Computed values

| Compound | Space group | System | Method | Remark | Result |
|---|---|---|---|---|---|
| Y4Al3Si | Imm2 | (001) surface | RPBE | - | Ead of H using RPBE -0.41 eV; ΔE_CH3* (RPBE) 0.37 eV; E_ads(H) − E_ads(CH3) (RPBE) -0.79 eV |
| Zr8ON2 | C2/m | (001) surface | RPBE | - | Ead of H using RPBE -1.32 eV |
| Mg5Pt6Tl | P4/nmm | (001) surface | RPBE | relaxed again to a volume 9% larger than its try's | Ead of H using RPBE -0.15 eV |
| Au2CuAl | Fm-3m | (110) surface | RPBE | - | Ead of H using RPBE 0.23 eV; ΔE_CO* (RPBE) -0.42 eV; E_ads(H) − E_ads(CO) (RPBE) 0.66 eV |
| Fe5Co3 | Im-3m | (110) surface | RPBE | - | Ead of H using RPBE -0.49 eV |
| FeNi2B | Pnma | (110) surface | RPBE | - | Ead of H using RPBE -0.48 eV; ΔE_OH* (RPBE) -0.61 eV; E_ads(H) − E_ads(OH) (RPBE) 0.13 eV |
| rock-salt YTe | Fm-3m | (100) surface, slab: large | RPBE | - | Ead of H using RPBE 0.15 eV |
| RbBa2Pt8 | Cm | (001) surface | RPBE | - | Ead of H using RPBE -0.80 eV |